{"formula": "AcTlI", "case": "neutral missing I atom (VI) in a sheet, 24-site supercell", "xc": "DFT-HSE06", "thickness between the outermost atoms [Å]": 8.577, "avg. 1NN radial relaxation around the defect (+ outward, − inward) [Å]": -0.027, "displacement d_max of the most displaced host atom [Å]": 0.052}